DFT results

Task: estimate the r²SCAN result for iron nickel arsenide (FeNiAs) [Pm, No. 6].
Answer: volume of the conventional unit cell (Z = 3) 115.7 Å³

Q: What does GGA-PBE give for praseodymium cadmium carbide (Pr$_{3}$CdC) [Pm-3m, No. 221]?
A: The volume of the conventional unit cell (Z = 1) is 128.7 Å³ and the volume per atom is 25.74 Å³.

Q: What does PET-OMAD-S (machine-learned potential) give for intermetallic SrLa$_{2}$Cu$_{4}$Ag$_{2}$ [Amm2, No. 38] (remark: doubtful: it relaxed to a cell whose proportions differ from the given one's by over 8%)?
A: The volume of the conventional unit cell is 383.7 Å³ and the number of formula units Z is 2.

Q: What does rev-vdW-DF2 give for WMoSTe$_{3}$ [Pmc2$_{1}$, No. 26]?
A: The volume of the conventional unit cell is 285.4 Å³ and the number of formula units Z is 2.

Task: estimate the SevenNet-l3i5 (machine-learned potential) result for Ni3C [R-3c].
Answer: volume of the conventional unit cell (hexagonal axes) 236.1 Å³, number of atoms in the cell 24 and volume per atom 9.837 Å³

Task: estimate the PBE+U result for MnAsO4F [Pnma].
Answer: volume of the conventional unit cell (Z = 4) 365.7 Å³ and volume per atom 13.06 Å³

Q: What does r²SCAN give for intermetallic HoMg$_{2}$Cu$_{9}$ [P6$_{3}$/mmc, No. 194]?
A: The volume of the conventional unit cell is 339.6 Å³, the number of formula units Z is 2 and the volume per atom is 14.15 Å³.

Task: estimate the r2SCAN+rVV10 result for NH$_{4}$K$_{5}$Zn$_{4}$Sn$_{5}$S$_{17}$ [I-4m2, No. 119].
Answer: volume of the conventional unit cell 1783 Å³, number of atoms in the cell 72 and volume per atom 24.76 Å³